Task: estimate the r²SCAN result for CsF3Hg (P4/mmm, tetragonal).
Answer: formation energy -2.2 eV per atom